Simulation summary

Within DFT (r2SCAN), the (101) surface of AgGa2 intermetallic in P4/mmm is found to have an adsorption energy of whole H2O in r2SCAN of -0.20 eV.